{"compound": "monoclinic OsS2Br12", "space_group": "C2/m", "system": "at a pressure of 1.5 GPa", "method": "r²SCAN+rVV10", "longest S bond length in the first coordination shell [angstrom]": 2.263, "change in cell volume [%]": -8.935}